Simulation summary

Formula & Symmetry & Case & Theory & Result \\
\hline
monoclinic ClO$_{2}$STl & No. 4 & - & HSE06 & calculated E$_g$^dir 3.58 eV; calculated electronic band gap E$_g$ with SOC included 3.43 eV; calculated direct gap E$_g$,dir with spin-orbit coupling included 3.50 eV \\
CmCl$_3$ & P6$_3$/m, no. 176 & - & r2SCAN & E$_{hull}$ 0.0 meV per atom; crystal binding energy relative to isolated atoms 4.47 eV per atom; density 5.83 g cm⁻³; total magnetization 0.00 μB per formula unit; heat of formation with spin-orbit effects included -2.529 eV per atom \\
Rb$_2$NaZrOF$_5$ & I4mm, no. 107 & - & r2SCAN+D3(BJ)-ATM & frequency of the lowest Γ-point optical mode (negative values denote imaginary frequencies) 38.23 cm-1; direction-averaged optical dielectric constant 2.254; directionally averaged long-wavelength refractive index 1.501; signed birefringence (n$_ε$ − n$_ω$) 0.044 \\
Y2ScNiCu2Al3 & Amm2 & - & r2SCAN & principal EFG component V$_{zz}$ at the Ni site 1.38 ×10²¹ V/m²; Ni-site field-gradient asymmetry parameter 0.18; magnitude of the Ni quadrupole coupling constant 5.40 MHz; maximum nickel nuclear quadrupole resonance (NQR) frequency 2.72 MHz; principal EFG component V$_{zz}$ at the Cu site 4.46 ×10²¹ V/m²; Cu-site field-gradient asymmetry parameter 0.27 \\
Mn$_3$ZnC$_2$ & P6$_3$/mmc, no. 194 & - & r2SCAN & d$_{NN}$(Mn–C) 1.93 Å; d$_{NN}$(Mn–Zn) 2.69 Å \\
ScNi$_2$Si$_2$ & I4/mmm, no. 139 & - & r2SCAN & lightness in the CIE L*a*b* color space 70; colour parameter a* 5; b* (CIELAB color) 2; C* (CIELAB color) 5 \\
chalcopyrite copper aluminium disulphide & I$\bar{4}$2d, no. 122 & (102) surface, CuAlS$_2$ termination above CuAlS$_2$, from the bulk band edges & HSE06 & conduction band minimum below the vacuum level 3.22 eV \\
MoPAs & Cmc21 & -2.25% biaxial strain in the (001) plane, other dimensions held & HSE06 & electronic density of states near the Fermi level (within about 0.2 eV) 0.100 states/eV per atom; E$_{strained}$ − E$_{unstrained}$ 22.82 meV per atom; mean biaxial stress (tension positive) -11.13 GPa \\